Compound; Space group; Theory; Remark; Result
NbSeTe; P-6m2; rev-vdW-DF2; -; "volume of the conventional unit cell 149.3 Å³; number of atoms in the cell 6; volume per atom 24.88 Å³"
HfSnS4; C2/c; r2SCAN+rVV10; -; unit cell volume (Z = 4) 551.9 Å³
B1 scandium nitride; -; DFT (r2SCAN); -; unit cell volume (8 atoms) 91.63 Å³
TiTaNiPd; P4mm; DFT (r2SCAN); -; "unit cell volume 59.44 Å³; number of formula units Z 1; volume per atom 14.86 Å³"
Cs2PdTe2; Immm; hybrid DFT (HSE06); -; cell volume (Z = 2) 390.7 Å³
Ag2BeGeS4; I-4; DFT (r2SCAN); -; "unit cell volume 316.6 Å³; number of atoms in the cell 16"
Ti4Au; Fmmm; DFT (PBEsol); doubtful: it relaxed to a cell whose proportions differ from the given one's by over 8%; "unit cell volume 330.6 Å³; number of formula units Z 4"
Pd3Si; P42/n; DFT (r2SCAN); -; "unit-cell volume 458.9 Å³; number of atoms in the cell 32"
Ba4As3; I-43d; DFT (PBEsol); -; "unit cell volume 944.2 Å³; number of atoms in the cell 28"
V2Co; P42/mnm; DFT (r2SCAN); -; "unit-cell volume 361.8 Å³; number of atoms in the cell 30"
Rb4HCl3; P4/mmm; DFT (PBEsol); -; "unit-cell volume (8 atoms) 268.5 Å³; volume per atom 33.56 Å³"
TiPd; P4/mmm; DFT (r2SCAN); -; conventional cell volume (2 atoms) 30.60 Å³
Zn3Cd5S4Se2Te2; Cm; PET-MAD-S 1.6 (machine-learned potential); -; "volume of the unit cell 834.9 Å³; number of formula units Z 2"
LaMgPO; R-3m; DFT (PBEsol); -; "cell volume V (hexagonal axes) 464.2 Å³; number of formula units Z 6"
Cd2AsCl; R3m; PBE+D3(BJ); -; "cell volume V (hexagonal axes) 350.5 Å³; number of atoms in the cell 12"
In4BAs2PSb2; Cm; DFT (PBEsol); -; "volume of the unit cell 527.6 Å³; number of atoms in the cell 20"
Hf2TiCr2Ge3; Cmcm; DFT (PBE); -; "unit cell volume 533.8 Å³; number of formula units Z 4; volume per atom 16.68 Å³"
ZnGeC; P-3; DFT (r2SCAN); -; "cell volume V 1182 Å³; number of atoms in the cell 72; volume per atom 16.42 Å³"
Ba4N2ClI; R-3m; DFT (PBEsol); -; conventional cell volume (hexagonal axes, 24 atoms) 685.8 Å³
KLi2NiO2; I4/mmm; DFT (r2SCAN); -; "unit cell volume 152.1 Å³; number of atoms in the cell 12; volume per atom 12.68 Å³"
boron phosphide; P63mc; DFT (r2SCAN); -; volume of the unit cell (8 atoms) 93.28 Å³
Ni2In2SnSb; P-4m2; rVV10; -; cell volume (6 atoms) 128.2 Å³
YMgRh2Ge2; P-3m1; DFT (r2SCAN); -; volume of the conventional unit cell (Z = 1) 104.6 Å³
SrRh2Sn2; P4/nmm; DFT (PBEsol); -; unit-cell volume (10 atoms) 217.1 Å³
AuLiTe4; P2/c; MACE-MPA-0 (machine-learned potential); -; unit-cell volume (Z = 2) 362.2 Å³
Sn2Cd2SeTe3; P3m1; rev-vdW-DF2; -; "volume of the unit cell 300.4 Å³; number of atoms in the cell 8"
CsLu2F7; Cmmm; DFT (r2SCAN); -; "cell volume V 337.2 Å³; number of formula units Z 2; volume per atom 16.86 Å³"
BaIn2O4; Fd-3m; DFT (r2SCAN); -; "cell volume 899.9 Å³; number of atoms in the cell 56; volume per atom 16.07 Å³"
InSc2AlSb4; R3m; SevenNet-0 (machine-learned potential); -; cell volume V (hexagonal axes, 24 atoms) 826.1 Å³
Ba8S7O; P-3m1; DFT (PBEsol); -; "unit-cell volume (Z = 1) 475.6 Å³; volume per atom 29.73 Å³"
monoclinic HfO2; P21/c; MACE-MPA-0 (machine-learned potential); -; "unit cell volume 141.0 Å³; number of atoms in the cell 12; volume per atom 11.75 Å³"
KInBr3; R-3; DFT (r2SCAN); -; unit-cell volume (hexagonal axes, Z = 6) 1088 Å³